DFT results

According to DFT (r2SCAN), ordered ZnTe0.2Se0.8 (space group I-4m2, no. 119) has a largest Pockels coefficient of 3.07 pm/V, a largest n3r of 53.8 pm/V and a largest n3r over the permittivity along the field of 5.49 pm/V. According to DFT (r2SCAN), Sr2CePtO6 (space group C2/m, no. 12) has a field gradient Vzz (Sr) of -4.08 ×10²¹ V/m², a field gradient's asymmetry (Sr) of 0.59, a quadrupole coupling size (Sr) of 30.1 MHz, a highest NQR line (Sr) of 4.87 MHz, a field gradient Vzz (Ce) of -3.55 ×10²¹ V/m² and a field gradient's asymmetry (Ce) of 0.40. At the hybrid DFT (HSE06) level, a Sc dopant on a Ta site in TaO glass (atomic ratio Ta:O = 28.6:71.4) (remark: this method missed its lab check; a learned potential made the glass) shows a standard deviation over sites of the vertical level above valence band (charge -1 to -2) of 0.09 eV. At the r2SCAN shifted to the HSE06 gap level, Cs2PbTa6Cl18 (space group R-3, no. 148) shows a calculated onset above band gap of 0.05 eV, an onset of direct absorption at 10 per μm of 2.04 eV, a direct absorption at 589 nm of 37 per μm and an efficiency of an ideal solar cell 0.5 μm thick by direct absorption of 10.9 %. At the r2SCAN+rVV10 level, Fm-3m ScAs(100) with a P-62m TaN(10-10) overlayer, fit 2 shows a shortest distance across of 2.15 Å. At the DFT (r2SCAN) level, Cu4MoO5 (space group Cm, no. 8) (NM calculation) shows a volume of 13.3 Å³ per atom. According to DFT (PBEsol), LuFe4Al8 (space group I4/mmm, no. 139) has a plasma energy (carriers by spin, majority) of 2.6 eV, a states at Fermi level (carriers by spin, majority) of 0.19 per eV per atom, an electron phonon coupling lambda (carriers by spin, majority) of 0.21, a transport electron phonon coupling (carriers by spin, majority) of 0.21, a plasma energy (carriers by spin, minority) of 2.1 eV and a states at Fermi level (carriers by spin, minority) of 0.39 per eV per atom. At the r2SCAN + spin-orbit coupling level, Fe4RuAl5 (space group P4/mmm, no. 123) shows a magnetic anisotropy constant of 1.09 MJ/m³ and a magnetic anisotropy energy of 0.22 meV per magnetic atom. According to hybrid DFT (HSE06), a substitutional Mg atom complexed with a substitutional Mg atom in cubic diamond (carbon) has a binding energy (positive if they attract) (Fermi level at mid-gap) of 4.40 eV, a binding energy (positive if they attract) (Fermi level at the conduction band's bottom) of -0.37 eV and a binding energy (positive if they attract) (between neutral defects) of 2.42 eV. According to DFT (r2SCAN), Ba2Cu7(AsO4)6 (space group P-1, no. 2) (evaluated at temperature T = 300 K) has a median free path (heat carriers) of 30 nm, a median speed (heat carriers) of 2.5 km/s and a median lifetime (heat carriers) of 11 ps. At the HSEsol level, the (11-20) surface plane of hexagonal cesium trichlorovanadate(II) (space group P6_3/mmc, no. 194) (14.4 Å slab) (remark: not the ground state) shows a surface ionization energy of 4.63 eV. According to DFT (r2SCAN), CaTi(BO3)2 (space group R-3, no. 148) has a gap slope with pressure of 21.9 meV/GPa, a calculated gap slope with log volume of -2.71 eV, a calculated least direct gap slope with log volume of -2.71 eV and a hydrostatic bulk modulus of 123 GPa.